{"formula": "Ni5AgZn6", "sg": "Cmmm", "xc": "r²SCAN", "bare conduction-electron plasma energy E_p [eV]": 6.41, "minimum unscreened plasma energy over polarizations [eV]": 5.50, "lowest plasmon energy [eV]": 10.90, "plasmonic quality factor −ε_1/ε_2 at 633 nm": 0.55, "solar-weighted absorptance of an optically thick sample [%]": 37, "T_vis of a 10 nm film [%]": 36}
{"formula": "ZrTaC", "sg": "Pmmn", "xc": "r²SCAN", "C11 [GPa]": 362, "C12 [GPa]": 104, "C13 [GPa]": 86.3, "C22 [GPa]": 463, "C23 [GPa]": 115, "C33 [GPa]": 222}
{"formula": "C12H10Cu2N4O8", "sg": "P21/c", "xc": "r2SCAN+rVV10", "average Bader volume of Cu [Å^3]": 10.0, "average Bader volume of C [Å^3]": 7.7, "average Bader volume of O [Å^3]": 15.9, "average Bader volume of N [Å^3]": 12.4, "average Bader volume of H [Å^3]": 5.7}
{"formula": "C8H12NNaO10", "sg": "P-1, No. 2", "xc": "r2SCAN+rVV10", "shear elastic modulus [GPa]": 7.8, "modulus of elasticity in tension [GPa]": 20.8, "Poisson's ratio ν": 0.34, "theoretical density [g/cm³]": 1.70, "bulk modulus [GPa]": 20.4, "universal anisotropic index": 1.5}